At the DFT-PBEsol level, RuIr2NiAl4 in No. 166 shows a volume of the unit cell (hexagonal axes) of 310.8 Å³ and a number of atoms in the cell of 24. At the MACE-MPA-0 (machine-learned potential) level, Co3Pt3Ni2 in No. 160 shows a cell volume V (hexagonal axes, Z = 3) of 315.4 Å³. At the DFT-PBE level, Ti4SiGe3 in No. 8 shows a unit-cell volume of 279.6 Å³ and a number of formula units Z of 2. According to r2SCAN+rVV10, RbAgBr3 in No. 221 has a cell volume V (5 atoms) of 151.4 Å³ and a volume per atom of 30.28 Å³. At the rev-vdW-DF2 level, ordered PbS0.5Se0.5 in No. 99 shows a unit cell volume of 112.0 Å³ and a number of atoms in the cell of 4. According to DFT (r2SCAN), Sr2CoMnO6 in I4/mmm has a unit cell volume (20 atoms) of 225.6 Å³. At the DFT (r2SCAN) level, Zn2GeSe4 in No. 121 shows a unit cell volume of 343.3 Å³ and a number of atoms in the cell of 14. At the DFT (LDA) level, Cu3AgO2 in No. 166 shows a volume of the unit cell (hexagonal axes, Z = 3) of 236.2 Å³. At the DFT-PBE level, WSiC2 in No. 186 shows a volume of the conventional unit cell (Z = 2) of 94.30 Å³ and a volume per atom of 11.79 Å³. At the PET-OMat-S+D3(BJ) (machine-learned potential) level, hafnon (hafnium(IV) silicate) shows a unit cell volume of 259.5 Å³, a number of atoms in the cell of 24 and a volume per atom of 10.81 Å³. At the rMS-RPBEl level, TiCu in No. 51 shows a unit cell volume of 57.59 Å³ and a number of atoms in the cell of 4. According to DFT-PBE, ScIn2GaO6 in No. 187 has a unit-cell volume (10 atoms) of 126.3 Å³. According to DFT-PBEsol, InAlSb2 in P3m1 has a unit cell volume (4 atoms) of 127.4 Å³. According to MEAM (force field), Pt5Cu in No. 189 has a unit cell volume of 87.95 Å³, a number of formula units Z of 1 and a volume per atom of 14.66 Å³. At the r2SCAN+rVV10 level, CsAl3S5 in No. 14 shows a unit-cell volume (36 atoms) of 932.4 Å³. According to r2SCAN+rVV10, Ba2Sc2Sb2As in No. 139 has a conventional cell volume (14 atoms) of 448.3 Å³.